First-principles data

Compound, Symmetry, Theory, Remark, Total magnetic moment [μB per formula unit]
Hf4Mn, Ibam, GGA-PBEsol, another spin order may be lower, 0.58
Ni3CuO7, "Cm, No. 8", HSE, -, 0.00
GaMn4Sr2Si3, "Amm2, No. 38", r²SCAN, another spin order may be lower, 9.62
Ga2MgLi, "P4/mmm, No. 123", LDA, -, 0.00
TlZn7Be6PS13, R3, r2SCANh, -, 0.00
Cu3Au-type Pt3Ti, -, r²SCAN, -, 0.00
ThOF2, P63/mmc, r²SCAN, -, 0.00
BaCaCoN2, C2/m, HSE, other calculations of this phase find no net moment, 1.02
BC2N, P3m1, r²SCAN, -, 0.00
MnYGe2, "Cmcm, No. 63", r²SCAN, not the ground state, 3.28
IrAgCuBr6, "R3, No. 146", rVV10, another spin order may be lower, 0.89
NiMoB2, "Amm2, No. 38", r²SCAN, -, 0.00